First-principles data

At the r²SCAN level, Ti3Ga3Al2 (space group #47) shows an elastic stiffness constant C44 of 94.8 GPa, an elastic stiffness constant C55 of 84.3 GPa and an elastic stiffness constant C66 of 98.7 GPa. At the r²SCAN level, Ca2PdAuAl4 (space group #38) shows a free-carrier plasma energy without interband screening of 4.63 eV, a minimum unscreened plasma energy over polarizations of 4.11 eV, a lowest plasmon energy of 13.40 eV, a LSPR quality factor −ε′/ε″ (λ = 633 nm) of 0.03, a fraction of incident sunlight absorbed by an opaque specimen of 41 % and a daylight transmittance of a 10 nm film of 29 %. According to r²SCAN, CdSiP2 (space group #122) has an avg. on-site spring constant k of Cd of 96 N/m, an avg. on-site spring constant k of Si of 236 N/m and an avg. on-site spring constant k of P of 192 N/m. According to r²SCAN, DyCu2In (space group Fm-3m) has a heat of formation of -0.39 eV per atom. At the HSE06 level, Zr3HfCN3 (space group #123) shows an electronic density of states near the Fermi level (within about 0.2 eV) of 0.230 states/eV per atom, a VRH shear modulus G of 190.4 GPa, an isotropic Young's modulus in the Voigt–Reuss–Hill (VRH) scheme of 462.3 GPa, an elastic stiffness constant C11 of 563.5 GPa, an elastic stiffness constant C12 of 121.5 GPa and an elastic stiffness constant C13 of 122.2 GPa. According to r²SCAN, Hf4ZnN2 (space group #63) has an elastic stiffness constant C11 of 352 GPa, an elastic stiffness constant C12 of 130 GPa, an elastic stiffness constant C13 of 105 GPa, an elastic stiffness constant C22 of 307 GPa, an elastic stiffness constant C23 of 130 GPa and an elastic stiffness constant C33 of 341 GPa. At the HSE06 level, K2NiF4-type CaNdAlO4 (space group #107) (remark: without spin-orbit coupling) shows a Nv*K* (electrons, HSE06) of 1, a HSE06 electron effective mass along the lightest direction of 0.49 m_0, a HSE06 conduction-band effective mass in the heavy-mass direction of 0.78 m_0, a smallest HSE06 direct gap between the first and second conduction bands near the band edge of 1.79 eV, an assured electron complexity factor (HSE06) of 1 and an assured DOS mass md* for electrons from HSE06 of 0.56 m_0. According to r2SCAN with HSE06 band edges, antisite Zr on the La sublattice in La2Zr2O7 pyrochlore (remark: further charges may be stable) has an emission FWHM at 300 K for hole capture in charge state -3 of 0.56 eV. At the r2SCAN+U level, CsFeBP3O11 (space group #62) shows an n-type DOS effective mass of 15 m_0, an effective density of states in the conduction band at 300 K of 1.4e+21 per cm³, a splitting between the lowest CB and the next like-spin CB of 0.00 eV, a mh* of 5.0 m_0, a valence band DOS mass of 6.9 m_0 and a NV (300 K) of 4.5e+20 per cm³. According to r2SCAN+rVV10, Na2MnGe2Se6 (space group #140) has a dNN(Ge–Se) of 2.34 Å, a dNN(Mn–Se) of 2.55 Å and a dNN(Na–Se) of 3.01 Å. According to r²SCAN, NaMg2Ti2Nb6N11 (space group R-3m) has a density ρ of 6.32 g/cc, a formation energy ΔEcp relative to the most competing phases of 66 meV/atom, a cohesive energy of 6.14 eV per atom and a N(EF) of 0.35 per eV per atom. At the r2SCAN with HSE06 band edges level, N on O's site in Na2BeB2O5 (space group C2/c) (site 4e at 0 0.43 0.25, in the growth that favours it most) shows a ΔEf(q = +2) with the Fermi energy at the VBM of 2.09 eV, a ΔEf(q = +1) with the Fermi energy at the VBM of 1.27 eV, a ΔEf(q = 0) with the Fermi energy at the VBM of 2.21 eV and a ΔEf(q = -1) with the Fermi energy at the VBM of 5.54 eV. At the PBEsol level, Sc3Zr (space group #59) shows an electronic density of states near the Fermi level (within about 0.4 eV) of 1.507 states/eV per atom, a VRH shear modulus G of 36.99 GPa, an isotropic Young's modulus in the Voigt–Reuss–Hill (VRH) scheme of 93.70 GPa, a Poisson's ratio from the Hill-averaged bulk and shear moduli of 0.267, a vL (polycrystal) of 5.348 km s⁻¹ and a S-wave velocity of the polycrystalline material of 3.017 km s⁻¹. At the r²SCAN level, Ti2Mn (space group Cmcm) shows a Ti-3d N(EF) per eV per Ti atom of 0.66 and a Mn-3d N(EF) per eV per Mn atom of 0.65. At the r2SCAN with HSE06 band edges level, Cl-site S in Sm(SeO3)Cl (space group #62) (in equilibrium with the phases into which the crystal would decompose) shows a defect formation energy at mid-gap of 3.94 eV. According to r²SCAN, Sc4Au6CuAg (space group I4mm) (remark: without LO-TO splitting) has a maximum zone-center phonon frequency (no LO-TO splitting) of 242 cm⁻¹. At the RPA+ on HSE06's orbitals level, He interstitial migration in corundum Al2O3 (neutral) (remark: this method missed its lab check) shows an Em (3D) of 2.39 eV. According to r²SCAN, Hf6Zn6O (space group #227) has an interband ε2 at 0.5 eV of 66, an interband ε2 at 0.75 eV of 38, an interband ε2 at 1 eV of 36, an interband ε2 at 1.25 eV of 32, an interband ε2 at 1.5 eV of 22 and an interband ε2 at 2 eV of 22. At the r2SCAN+rVV10 level, Tl4OBr2 (space group #11) shows a cell volume per atom of 29.6 Å³/atom. At the r²SCAN level, Mg4In (space group #87) shows a ⟨q_Bader⟩(Mg) of 0.79 e and a ⟨q_Bader⟩(In) of -3.17 e. According to HSE06, the (101) surface of MgGeAs2 (space group I-42d) (ending in half a plane of As over Mg, from the bulk band edges) has a surface ionization potential of 4.83 eV. At the r²SCAN level, CrPd3 (space group #139) (-0.8% biaxial strain in the (001) plane) shows a net magnetization of 0.85 μ_B/atom. According to r2SCAN+U, FeHfSbO6 (space group P42nm) (at 300 K) has a frequency at 50% cumulative lattice thermal conductivity of 71 cm⁻¹ and a frequency at 90% cumulative lattice thermal conductivity of 194 cm⁻¹. According to B3LYP+SOC, Cd2HgZn2S5 (space group Cm) has a theoretical largest gap near EF of 2.216 eV and a theoretical energy separation between the highest filled and lowest empty states of 2.216 eV.